First-principles data

Within MACE-MPA-0 (machine-learned potential), NbRuFe4 (F-43m, no. 216) is found to have a conventional cell volume of 309.7 Å³ and a number of atoms in the cell of 24.
Within r2SCAN+rVV10, graphite (C) (P6_3/mmc, no. 194) is found to have a unit cell volume (4 atoms) of 34.96 Å³.
Within PET-OMAD-S (machine-learned potential), In6GaSb (P-6m2, no. 187) is found to have a cell volume V of 201.2 Å³ and a number of formula units Z of 1.
Within DFT-PBE, In2AsSb (P-4m2, no. 115) is found to have a unit cell volume (8 atoms) of 263.9 Å³.
Within rev-vdW-DF2, HgSbAs (P3m1, no. 156) is found to have a cell volume of 83.78 Å³, a number of formula units Z of 1 and a volume per atom of 27.93 Å³.
MgDyAlPb2 (P3m1) was studied in PET-OMat-S (machine-learned potential), where its cell volume V equals 138.5 Å³ and its number of atoms in the cell equals 5.
Within DFT-PBE, rutile MgF2 (P42/mnm) is found to have a volume of the conventional unit cell (Z = 2) of 67.67 Å³.
orthorhombic perovskite SrHfO3 (Pnma, no. 62) was studied in DFT-PBEsol, where its volume of the unit cell (Z = 4) equals 270.0 Å³.
Within DFT-PBEsol, Ru2Ni3Si5 (Cmmm, no. 65) is found to have a unit cell volume (20 atoms) of 232.2 Å³.
In2Se (R-3m, no. 166) was studied in hybrid DFT (HSE06), where its unit cell volume (hexagonal axes, Z = 6) equals 500.2 Å³ and its volume per atom equals 27.79 Å³.
BiAuO3 (Pnma, no. 62) was studied in r2SCAN+rVV10, where its cell volume (Z = 4) equals 289.2 Å³.
Within DFT (LDA), B4 MgS is found to have a cell volume V (Z = 2) of 87.57 Å³.
GdZnI5 (Cc, no. 9) was studied in r2SCAN+rVV10, where its cell volume V equals 1114 Å³ and its number of atoms in the cell equals 28.
Within DFT (r2SCAN), Ag2Te3 (Fdd2, no. 43) is found to have a conventional cell volume (40 atoms) of 1243 Å³ and a volume per atom of 31.07 Å³.
Within HISS, Zr8Pt2CuNi (I4/mmm) is found to have a unit cell volume (Z = 2) of 469.2 Å³.
Si2SbAsTe5 (P3m1) was studied in rev-vdW-DF2, where its volume of the conventional unit cell (Z = 1) equals 249.8 Å³.